With r2SCAN+rVV10, we obtain for Al<sub>2</sub>MoSe<sub>4</sub> [P-1] a unit cell volume (42 atoms) of 980.7 Å³.

Calculations on Pb4HgTeSe4 [I4/m] with DFT (PBEsol) yield a volume of the unit cell (Z = 2) of 565.0 Å³.

Calculations on BeMn<sub>3</sub>S<sub>4</sub> [Cm] with HSE06 hybrid DFT yield a volume of the conventional unit cell of 321.5 Å³, a number of formula units Z of 2 and a volume per atom of 20.09 Å³.

Calculations on ZnSnAs<sub>2</sub> [R-3m] with r2SCAN meta-GGA yield a cell volume V (hexagonal axes, Z = 3) of 248.4 Å³.

Calculations on NaHF2 [R-3m] with PET-MAD-S 1.6 (machine-learned potential) yield a unit cell volume (hexagonal axes, Z = 3) of 140.0 Å³ and a volume per atom of 11.66 Å³.

Calculations on MgAg<sub>2</sub>SnSSe<sub>3</sub> [Cm] with optB88-vdW yield a cell volume V of 430.4 Å³ and a number of atoms in the cell of 16.

Calculations on Be5Pd [F-43m] with DFT-LDA yield a unit cell volume of 205.1 Å³ and a number of formula units Z of 4.

With r2SCAN meta-GGA, we obtain for ZrCuSn [P-6m2] a cell volume (6 atoms) of 112.9 Å³.